DFT results

We ran r2SCAN + spin-orbit coupling on mobile holes (h⁺) in Al2Se2S (Imm2) and found that its thermopower at 300 K for a doping level of 1e+18 cm⁻³ is 589 μV K⁻¹, its thermopower at 300 K for a doping level of 1e+19 cm⁻³ is 392 μV K⁻¹, its thermopower at 300 K for a doping level of 1e+20 cm⁻³ is 204 μV K⁻¹ and its thermopower at 300 K for a doping level of 1e+21 cm⁻³ is 62 μV K⁻¹.

When lithium gallium oxide (Pna21) is calculated with r2SCAN, the shear modulus is 50 GPa and the tensile modulus is 129 GPa.